We ran PET-OMAD-S (machine-learned potential) on In₄AlP₂As₃ (space group Cm, no. 8) and found that its unit cell volume is 518.3 Å³, its number of formula units Z is 2 and its volume per atom is 25.91 Å³. We ran DFT-PBE on Pb₂SeTe (space group Imma, no. 74) and found that its unit cell volume is 1043 Å³ and its number of formula units Z is 8. We ran hybrid DFT (HSE06) on RbAu3S2 (space group P-3m1) and found that its unit cell volume is 184.3 Å³ and its number of atoms in the cell is 6. When Al4PN2Sb (space group Pm) is calculated with DFT-PBEsol, the unit cell volume is 123.3 Å³ and the number of atoms in the cell is 8. We ran DFT-PBEsol on Al₂B₃P₄As (space group R3m, no. 160) and found that its unit cell volume (hexagonal axes, 30 atoms) is 458.5 Å³. We ran DFT (r2SCAN) on Sc₆SnAs₂Te₃ (space group C2/m, no. 12) and found that its unit cell volume (Z = 2) is 572.6 Å³. When Bi₅Sb₃Se₁₂ (space group Pm, no. 6) is calculated with GFN1-xTB (tight binding), the unit cell volume is 488.6 Å³ and the number of atoms in the cell is 20. We ran DFT-PBEsol on La₂AlSi₂ (space group Immm, no. 71) and found that its unit cell volume is 226.9 Å³, its number of atoms in the cell is 10 and its volume per atom is 22.69 Å³. When GaBP₂ (space group P4̄m2, no. 115) is calculated with PET-MAD-S 1.6 (machine-learned potential), the unit cell volume (Z = 1) is 62.35 Å³ and the volume per atom is 15.59 Å³. We ran DFT (r2SCAN) on Th₂SiH₃ (space group P3̄m1, no. 164) and found that its unit cell volume (Z = 1) is 94.98 Å³. When cobalt dichloride (space group Pa3̄, no. 205) is calculated with r2SCAN+rVV10, the unit cell volume is 218.3 Å³ and the number of atoms in the cell is 12. When MgFeCo₂ (space group Fm3̄m, no. 225) is calculated with DFT (r2SCAN), the unit cell volume is 194.9 Å³, the number of formula units Z is 4 and the volume per atom is 12.18 Å³. We ran DFT-PBEsol on MgHg₂ (space group I4/mmm, no. 139) and found that its unit cell volume (Z = 2) is 126.7 Å³. When zirconium diselenide (space group R3m, no. 160) is calculated with GFN1-xTB (tight binding) (remark: doubtful: it relaxed to a cell whose proportions differ from the given one's by over 8%), the unit cell volume (hexagonal axes) is 214.4 Å³ and the number of formula units Z is 3. When SrMgRuSi₂ (space group P4/nmm, no. 129) is calculated with DFT-PBEsol, the unit cell volume (10 atoms) is 193.2 Å³. We ran PBEsol+D3 on Cd₂TeS (space group P4̄m2, no. 115) and found that its unit cell volume (4 atoms) is 114.0 Å³. When FeAl (space group P4/mmm) is calculated with DFT (r2SCAN), the unit cell volume (Z = 1) is 25.26 Å³. We ran DFT (r2SCAN) on diindium tritelluride (space group Imm2, no. 44) and found that its unit cell volume (10 atoms) is 373.6 Å³ and its volume per atom is 37.36 Å³. When Ca₂MgAg (space group Cmmm, no. 65) is calculated with DFT-PBEsol, the unit cell volume (8 atoms) is 216.3 Å³. When Zr₂Mo₃Ir (space group P6₃/mmc, no. 194) is calculated with DFT (r2SCAN), the unit cell volume is 212.9 Å³ and the number of atoms in the cell is 12. When PbZrO4 (space group Pc) is calculated with DFT (r2SCAN), the unit cell volume (Z = 2) is 151.2 Å³. When Hf2TiN3 (space group Immm) is calculated with MACE-MPA-0 (machine-learned potential), the unit cell volume (Z = 2) is 133.0 Å³. We ran hybrid DFT (HSE06) on Mg₂Zn₃O₅ (space group Cm, no. 8) and found that its unit cell volume is 237.7 Å³, its number of formula units Z is 2 and its volume per atom is 11.89 Å³. When Co4Cu5Si3 (space group P-43m) is calculated with DFT-PBE, the unit cell volume (Z = 1) is 160.1 Å³. When Cr7B10 (space group Cmmm) is calculated with DFT (r2SCAN), the unit cell volume (34 atoms) is 271.3 Å³. When B11 ZrAg (space group P4/nmm) is calculated with OFR2, the unit cell volume is 78.56 Å³, the number of formula units Z is 2 and the volume per atom is 19.64 Å³. When MgZr₃Ir₂NiGa₂ (space group Amm2, no. 38) is calculated with SevenNet-0 (machine-learned potential), the unit cell volume (18 atoms) is 314.6 Å³. We ran DFT (r2SCAN) on V₁₂Zn₃Ga (space group Pmmm, no. 47) and found that its unit cell volume (Z = 1) is 219.2 Å³ and its volume per atom is 13.70 Å³. When tetragonal Mo5Si3 (space group I4/mcm) is calculated with DFT-PBE, the unit cell volume is 467.3 Å³ and the number of formula units Z is 4. When PbAl2SnO6 (space group I-42m) is calculated with DFT (r2SCAN), the unit cell volume (20 atoms) is 211.0 Å³ and the volume per atom is 10.55 Å³. When Zn₂Hg₂SSe₃ (space group R3m, no. 160) is calculated with PBE0, the unit cell volume (hexagonal axes) is 606.8 Å³ and the number of atoms in the cell is 24. When PtAg₄Sn (space group C2/m, no. 12) is calculated with hybrid DFT (HSE06), the unit cell volume (Z = 2) is 214.1 Å³ and the volume per atom is 17.85 Å³.